hafnium tantalum nitride HfTaN (No. 129)
functional: the Boltzmann equation for a metal (r²SCAN, scaled by Ziman's formula, with PBEsol's spin-orbit correction)
phonon contribution to the resistivity at 77 K from Ziman's formula with the r2SCAN functional and any spin-orbit coupling (SOC) correction: 4.23 micro-ohm cm

fcc Ir (Fm-3m), spin-orbit: if heavy
functional: the Boltzmann equation for a metal (r²SCAN, scaled by Ziman's formula, with PBEsol's spin-orbit correction)
phonon contribution to the resistivity at 77 K from Ziman's formula with the r2SCAN functional and any spin-orbit coupling (SOC) correction: 0.80 micro-ohm cm